First-principles data

| compound | space group | case | functional | mean width of the phonons, as a share of their frequency, at 300 K by the Boltzmann equation in r2SCAN+U, with one element's mass changed [%] | share of the lattice thermal conductivity that is tunnelling between modes at 300 K by the Boltzmann equation in r2SCAN+U, with one element's mass changed [%] | share of the heat-carrying phonons' scattering that is by four-phonon collisions at 300 K by the Boltzmann equation in r2SCAN+U, with one element's mass changed [%] | free path beyond which half of the heat is carried at 300 K by the Boltzmann equation in r2SCAN+U, with one element's mass changed [nm] |
|---|---|---|---|---|---|---|---|
| Cu5Na2Si4O14 | P-1 | temperature: 300, grain: 50, mass of: Na, mass: 133.0 | Boltzmann equation in r2SCAN+U, with Na's mass set to 133 | 2.14 | 13.79 | 10.5 | 40.7 |